Computed values

Task: estimate the DFT-r2SCAN result for La2SnSi in Amm2 (remark: metallic, and in good metals electrons carry most of the heat).
Answer: B/G 1.74, P-wave velocity VP 4.21 km s⁻¹, shear-wave speed cs 2.40 km s⁻¹, average sound speed v_avg 2.67 km s⁻¹, θ_Debye 259 K and lower limit of lattice thermal conductivity 0.53 W/(m K)

Q: What does r²SCAN+rVV10 with HSE06 band edges give for I4mm BaSrTi2O6(110) [perovskite (100)] on Pmc21 InGaN2(100) [wurtzite (11-20)]?
A: The valence band offset ΔEv (positive if lower in InGaN2) is -1.47 eV and the conduction band offset ΔEc (positive if lower in InGaN2) is 0.24 eV.

Task: estimate the DFT-r2SCAN result for LiNi2O4 spinel.
Answer: formation energy -1.32 eV/atom

Task: estimate the DFT-r2SCAN result for tetragonal Y3Pd7Ge2 in I4/mmm.
Answer: real permittivity ε′ at 633 nm 3.7 and ε″(633 nm) 22

Task: estimate the DFT-r2SCAN result for hexagonal VRu3 in P6_3/mmc.
Answer: μ_0M_s 0.067 T and P(EF) 12 %

Q: What does r²SCAN+U give for rhombohedral Li3WF7 in R3m?
A: The effective valence band density of states (300 K) is 2.4e+21 cm^-3, the energy offset ΔE to the next same-spin valence band is 0.00 eV and the energy separation between the spin-up and spin-down valence-band maxima is 2.91 eV.

Task: estimate the r²SCAN+U result for triclinic MgMn5Cr(PO4)6 in P1.
Answer: effective valence band density of states (300 K) 2.2e+20 cm^-3, energy offset ΔE to the next same-spin valence band 0.13 eV and energy separation between the spin-up and spin-down valence-band maxima 0.06 eV

Task: estimate the DFT-HSE06 result for MnSeO4 in Cmcm (-2.25% biaxial strain in the (001) plane).
Answer: maximum local spin moment 4.596 μB
In experiments on unstrained MnSeO4 (α, NiSO4 type, Cmcm), the ordered moment is 4.76 μB (for Mn, 5 K, neutron diffraction).

Task: estimate the DFT-r2SCAN result for tetragonal ZrHfPt in P4/nmm (at the lattice parameters of ZrTiPt).
Answer: average nearest-neighbor distance ⟨dNN⟩ 2.801 Å and average distance from the Hf site to its 14 nearest neighbors 3.049 Å

Task: estimate the DFT-r2SCAN result for the 121Sb Mössbauer spectrum of hexagonal Zr5GaSb3 in P6_3/mcm.
Answer: Sb isomer shift δ (vs. InSb) 1.89 mm/s, electric quadrupole interaction parameter eQV_zz for antimony 2.79 mm/s, Vzz(Sb) -6.36 ×10²¹ V/m² and ηQ(Sb) 0.79

Q: What does r²SCAN+rVV10 give for the NaCl-type GdSb(100)/4H SiC(0001)A interface (remark: this method failed a lab check: work of separation)?
A: The separation work is 1.93 J/m^2.

Task: estimate the r²SCAN with HSE06 band edges result for Mn on the Bi site in monoclinic Sr2Bi2O2S3 in C2/m (in the growth limit that most favours this defect).
Answer: E_f(q = +3, EF = E_VBM) 0.29 eV

Q: What does DFT-r2SCAN give for SrMg4Pd2 in P42/mnm?
A: The Mg NQCC (absolute value) is 6.61 MHz, the maximum magnesium nuclear quadrupole resonance (NQR) frequency is 1.91 MHz, the Vzz(Pd) is 5.43 ×10²¹ V/m², the ηQ(Pd) is 0.76, the Pd NQCC (absolute value) is 86.7 MHz and the maximum palladium nuclear quadrupole resonance (NQR) frequency is 23.8 MHz.

Task: estimate the r²SCAN shifted to the HSE06 gap result for trigonal Rb3CaZn2F9 in P-3m1.
Answer: n∞ 1.48, ε∞ 2.20, refractive index n (λ = 589 nm) 1.49, optical birefringence (λ → ∞) 0.000, Δn at 589 nm 0.000 and Abbe number 100

Q: What does DFT-r2SCAN give for LiInSi2O6 pyroxene?
A: The formation energy is -2.66 eV/atom.

Task: estimate the DFT-r2SCAN result for rhombohedral Ca2YCu2Al7 in R-3m.
Answer: Vzz(Ca) -0.47 ×10²¹ V/m², ηQ(Ca) 0.00, Ca NQCC (absolute value) 0.461 MHz, maximum calcium nuclear quadrupole resonance (NQR) frequency 0.099 MHz, Vzz(Y) 3.76 ×10²¹ V/m² and ηQ(Y) 0.00

Task: estimate the DFT-HSE06 result for Nb on the Ti site in tetragonal Ag2TiF6 in P4_2/mnm (remark: further charges may be stable).
Answer: charge-state transition level (0/+1) referenced to the VBM 2.48 eV and charge-state transition level (0/+1) under the CBM 1.74 eV

Q: What does DFT-r2SCAN give for cubic Y4SiSe3 in Pm-3m?
A: The Vzz(Si) is 0.00 ×10²¹ V/m², the Vzz(Se) is 2.87 ×10²¹ V/m² and the ηQ(Se) is 0.00.

Q: What does r²SCAN with spin–orbit coupling give for monoclinic SrCuSbTe3 in P2_1/m (remark: The undoped crystal's own electrons and holes change the coefficient by 10 μV/K or more up to 10¹⁹ per cm³ at 600 K and up to 10²⁰ at 900 K, and the second set's often at heavier doping and lower temperature too. Those values, of which some even have their sign reversed, hang on the gap, and on giving electrons and holes the same relaxation time. r2SCAN usually makes a gap too narrow. HSE06 gives these bands a gap of 0.89 eV)?
A: The S (undoped, third-best conducting axis, 300 K) is -654 μV K⁻¹, the S (undoped, third-best conducting axis, 600 K) is -316 μV K⁻¹ and the S (undoped, third-best conducting axis, 900 K) is -195 μV K⁻¹.

Q: What does r²SCAN with spin–orbit coupling give for holes in rhombohedral TlSmS2 in R-3m?
A: The maximum PF/τ at 900 K with a Seebeck coefficient of at least 100 μV/K in magnitude is 14 ×10¹⁰ W/(m K² s).

Task: estimate the DFT-PBEsol result for Hf4Fe3Rh in P4/mmm.
Answer: average volume per atom 15.4 Å³/atom

Q: What does DFT-r2SCAN give for Ba(XeF2)5(AsF6)2 in Fmmm?
A: The modulus of rigidity is 5.7 GPa, the E is 15.5 GPa, the Poisson's coefficient ν is 0.36, the density is 4.09 g cm⁻³, the K is 17.6 GPa and the AU is 1.5.

Q: What does r²SCAN+rVV10 give for C22H16O2 in P1?
A: The mean Bader effective charge QB of C is 0.06 e, the mean Bader effective charge QB of H is 0.06 e and the mean Bader effective charge QB of O is -1.20 e.

Q: What does DFT-r2SCAN give for InNb3O9 in P21 (remark: signs depend on the cell's orientation)?
A: The r22 is 13.5 pm/V, the r43 is -6.75 pm/V, the r12 is 4.67 pm/V, the r32 is 2.85 pm/V, the r61 is -1.56 pm/V and the r63 is -1.46 pm/V.

Q: What does r²SCAN+rVV10 give for trigonal RbAm2Cl6 in P-31m?
A: The formation energy is -2.45 eV/atom.

Task: estimate the DFT-r2SCAN result for beta-Li5AlO4.
Answer: mean Bader effective charge QB of Li 0.88 e, mean Bader effective charge QB of Al 2.53 e and mean Bader effective charge QB of O -1.74 e

Q: What does DFT-r2SCAN give for cubic CoIrZnAl in F-43m?
A: The occupation n_3p per Al atom is 2.6 and the normalized first moment of the occupied Al 3p projected density of states about EF is -4.31 eV.

Task: estimate the DFT-HSE06 result for Fe on Sn's site in Zn2Sn2As3P in C2.
Answer: charge-state transition level (-2/-1) referenced to the VBM 0.85 eV and charge-state transition level (-2/-1) under the CBM 0.12 eV

Task: estimate the HSE06 with spin–orbit coupling result for GaGeTe in R-3m.
Answer: undoped Seebeck coefficient at 600 K -94 μV K⁻¹ and undoped Seebeck coefficient at 900 K -107 μV K⁻¹

Q: What does r²SCAN+rVV10 give for orthorhombic La5As4Te in Immm?
A: The Vzz(Te) is -5.55 ×10²¹ V/m² and the ηQ(Te) is 0.07.

Task: estimate the HSE06 with spin–orbit coupling result for Zn0.125Cd0.1875Mg0.6875Se/AlP0.4375Sb0.5625 on InP(110) (remark: this method failed a lab check: barrier for electrons).
Answer: conduction band offset ΔEc (positive if lower in Zn0.125Cd0.1875Mg0.6875Se) 0.315 eV

Task: estimate the r²SCAN+U result for pyrochlore Hg2Ni2OF6.
Answer: energy offset ΔE to the next same-spin valence band 0.06 eV